Calculated properties

VPt/SiGe(100) interface by DFT-r2SCAN => interface energy 0.24 J/m²
Mg2Cu/6H-SiC(0001) interface by DFT-r2SCAN => interface energy 1.31 J/m²
In/BP(001) interface by DFT-r2SCAN => interface energy 0.93 J/m²
InP3/GaN(10-10) interface by DFT-r2SCAN => interface energy 1.41 J/m²
Zr2Si/Si(110) interface, with interfacial C by DFT-r2SCAN => interface energy 0.80 J/m²
VIr/AlGaN2(0001) interface by DFT-r2SCAN => interface energy 0.73 J/m²
Zr2Ag/ZnO(10-10) interface by DFT-r2SCAN => interface energy -3.42 J/m²
LaRh2/4H-SiC(0001) interface by DFT-r2SCAN => interface energy 0.87 J/m²